DFT results

DFT-r2SCAN run on orthorhombic Ca3SrGe2O8 [Amm2] finished: unit cell volume = 337.6 Å³, number of formula units Z = 2
CHGNet 0.3.0 (machine-learned potential) run on monoclinic SiGe5N8 [Pm] finished: unit cell volume = 173.5 Å³, number of atoms in the cell = 14
r2SCAN+rVV10 run on hexagonal GaMnLa3S7 [P6_3] (remark: not the ground state) finished: unit cell volume (24 atoms) = 546.5 Å³
DFT-HSE06 run on tetragonal Zn2TiGe [P4/mmm] finished: unit cell volume = 59.43 Å³, number of atoms in the cell = 4, volume per atom = 14.86 Å³
DFT-PBEsol run on rhombohedral AgCoSi4 [R-3m] finished: unit cell volume (hexagonal axes) = 271.3 Å³, number of atoms in the cell = 18, volume per atom = 15.07 Å³
DFT-r2SCAN run on ScAg5 [C2/m] finished: unit cell volume (Z = 2) = 213.1 Å³
r2SCAN+rVV10 run on NaVBr3 [R32] finished: unit cell volume (hexagonal axes) = 1568 Å³, number of formula units Z = 12, volume per atom = 26.13 Å³
DFT-r2SCAN run on monoclinic La2CaBa3N4 [Pm] finished: unit cell volume = 263.2 Å³, number of formula units Z = 1, volume per atom = 26.32 Å³
DFT-r2SCAN run on cubic Cd2Ir [Fm-3m] (remark: doubtful: two programs disagree under PBEsol) finished: unit cell volume (12 atoms) = 252.5 Å³
DFT-HSE06 run on Lu6WO12 [R-3] finished: unit cell volume (hexagonal axes, 57 atoms) = 733.6 Å³
r2SCAN+U run on triclinic TiO [P1] finished: unit cell volume = 149.4 Å³, number of atoms in the cell = 14
DFT-PBEsol run on rhombohedral KAsF6 [R-3] finished: unit cell volume (hexagonal axes) = 349.9 Å³, number of formula units Z = 3
DFT-r2SCAN run on InAl2NAs2 [P3m1] finished: unit cell volume (6 atoms) = 119.8 Å³
DFT-r2SCAN run on tetragonal Mn2MgSrO3Te [I4mm] finished: unit cell volume = 259.0 Å³, number of atoms in the cell = 16
DFT-r2SCAN run on tetragonal RhTc2Si2 [I4/mmm] finished: unit cell volume (Z = 2) = 130.1 Å³
DFT-r2SCAN run on monoclinic ZnGePAs [Cc] finished: unit cell volume = 337.8 Å³, number of formula units Z = 4, volume per atom = 21.11 Å³
DFT-PBE run on orthorhombic CSi2 [Imma] finished: unit cell volume = 150.3 Å³, number of atoms in the cell = 12
vdW-DF3-opt2 run on rhombohedral AlSbO3 [R-3] finished: unit cell volume (hexagonal axes, Z = 6) = 424.8 Å³
DFT (LDA) run on hexagonal LiPtMg2 [P6_3/mmc] finished: unit cell volume (Z = 2) = 135.3 Å³
PET-MAD-S 1.6 (machine-learned potential) run on orthorhombic Zn2AlGa2RuSc3 [Amm2] finished: unit cell volume (18 atoms) = 310.3 Å³
DFT-r2SCAN run on cubic BiTiSrNaO6 [F-43m] finished: unit cell volume (40 atoms) = 516.6 Å³, volume per atom = 12.91 Å³
DFT-HSE06 run on monoclinic CuZn7Au3 [Cm] finished: unit cell volume = 330.0 Å³, number of atoms in the cell = 22, volume per atom = 15.00 Å³
DFT-r2SCAN run on Zr3Pd2PtIn3 [P-62m] finished: unit cell volume (Z = 1) = 176.0 Å³, volume per atom = 19.56 Å³
DFT-PBEsol run on monoclinic Pd2NiTi2 [Cm] finished: unit cell volume = 141.0 Å³, number of formula units Z = 2